compound & space group & functional & remark & heat of formation [eV atom⁻¹] \\
\hline
Bi$_{5}$Ca$_{3}$Pd$_{6}$ & Immm & r2SCAN & - & -0.60 \\
Ca$_{3}$Ga$_{4}$Pd$_{2}$ & C2/m & r2SCAN & - & -0.68 \\
BaMgAuAg & R3m & optB86b-vdW & doubtful: it includes the strain energy of another functional's geometry & -0.48 \\
HgMgPb$_{2}$Te$_{4}$ & P2/m & PBEsol & - & -0.38 \\
BiHo$_{6}$O$_{12}$ & R$\bar{3}$ & r2SCAN & - & -3.31 \\
Zn16PbSn15As8P24 & P1 & r2SCANh & - & -0.27 \\
CCl$_{3}$Y$_{3}$ & I4$_{1}$32 & r2SCAN & - & -1.83 \\
GdH$_{3}$LuO$_{3}$Sc & Imm2 & r2SCAN & - & -2.39 \\
LuSe$_{4}$Ta & P2/c & MACE-MPA-0 (machine-learned potential) & - & -1.02 \\
Al$_{3}$Ni$_{2}$Pt & P4/mmm & PBEsol & - & -0.76 \\
AlAuMg & P$\bar{6}$2m & r2SCAN & - & -0.49 \\
Au$_{2}$N$_{4}$Zr$_{5}$ & P$\bar{3}$m1 & r2SCAN & - & -1.34 \\